Computed values

- CaMg2GaN3 (space group R3m): HSE calculated band gap 2.19 eV
- La2Si6O15 (space group P63/m): r²SCAN density 3.59 g/cm³, energy above competing phases 38 meV/atom, cohesive energy 6.62 eV/atom